Computed values

According to r2SCAN, orthorhombic Sc2SiAs [Cmcm] has a total spin moment of 0.00 μB per formula unit.